| compound | space group | case | functional | remark | result |
|---|---|---|---|---|---|
| AgZn4Al2 | C2/m | - | PET-OMAD-S (machine-learned potential) | - | energy of formation 0.11 eV/atom |
| Al2Ga3BP6 | Pmm2 | - | vdW-DF2 | - | hole mass (harmonic mean over directions) 0.274 m_e |
| NbMoO4 | Pca21 | (100) surface | r2SCAN+U | - | surface energy 1.35 J/m2 |
| Ba5Ag6 | Cmmm | - | r2SCAN | - | absorption of a small sphere in water (400 to 700 nm) 40 μm²/μm³; absorption of a small sphere in water (700 to 1350 nm) 8.0 μm²/μm³ |
| LaPdSi | P-6m2 | -2.4% uniaxial strain along [1-100] | PBEsol | - | lowest optical phonon at the zone centre (negative if imaginary) 87.63 cm⁻¹ |
| cubic ZrC (100)/mullite-type Bi2Al4O9 (100) stack, coincidence cell 3 | - | - | r2SCAN+rVV10 with HSE06 band edges | this method failed a lab check: a barrier's change between two metals on one substrate | electron barrier 2.16 eV; hole barrier 1.70 eV |
| Ca4H6BrCl | C2/m | +3% uniaxial strain along [010] | r2SCAN | - | volume 14.8 Å³/atom |
| Cs2PtSe2 | Immm | - | r2SCAN+rVV10 | - | electron mass (along a) 0.66 m_e; electron mass (along b) 1.0 m_e; electron mass (along c) 4.1 m_e |